r²SCAN+U run on Sc2O3 (Immm), without spin polarization finished: theoretical energy band gap = 3.9 eV [experiment: Sc2O3 (bixbyite, Ia-3): band gap 6.3 eV]